[r2SCAN meta-GGA] CuScSnS3 (Cmc21, orthorhombic): mean electron effective mass = 0.85 m_e
[r2SCAN+U] ZnNi2AsO6 (P1): gap slope with pressure = 3.1 meV/GPa, calculated gap slope with log volume = -0.57 eV, calculated least direct gap slope with log volume = -0.63 eV, log moment slope with log volume = 0.48, hydrostatic bulk modulus = 187 GPa
[r2SCAN meta-GGA] Pt2TaGa (P4/mmm, tetragonal): field gradient's asymmetry (Ta) = 0.00, field gradient Vzz (Ga) = -2.66 ×10²¹ V/m², field gradient's asymmetry (Ga) = 0.00
[r2SCAN meta-GGA] ordered Mg0.5Zn0.5Zr (P4mm, tetragonal): nearest neighbours (Mg–Zn) = 2.81 Å, nearest neighbours (Zr–Zn) = 2.93 Å, nearest neighbours (Zr–Zr) = 3.14 Å
[r2SCAN+rVV10 with HSE06 band edges] zircon-type GdVO4(110)/tetragonal Si3Ge(210) [diamond structure (310)] (remark: 4f levels left out): valence offset (film less substrate) = -3.56 eV, conduction offset (film less substrate) = 0.08 eV
[r2SCAN+rVV10] Hf0.89Al0.11O1.75N0.13 glass (remark: a learned potential made the glass): mean Born charge (Al) = 3.00 e, mean Born charge (Hf) = 4.98 e, mean Born charge (N) = -3.03 e, mean Born charge (O) = -2.49 e
[r2SCAN meta-GGA] Ag3Ga2Sn2 (P-1, triclinic): absorption of a small sphere in water (400 to 700 nm) = 10 μm²/μm³, absorption of a small sphere in water (700 to 1350 nm) = 2.9 μm²/μm³
[r2SCAN meta-GGA] LiYP4O12 (C2/c, monoclinic): rms displacement at 298 K (Li, a) = 0.122 Å, rms displacement at 298 K (Li, b) = 0.102 Å, rms displacement at 298 K (Li, c) = 0.116 Å, rms displacement at 298 K (Y, a) = 0.075 Å, rms displacement at 298 K (Y, b) = 0.076 Å, rms displacement at 298 K (Y, c) = 0.075 Å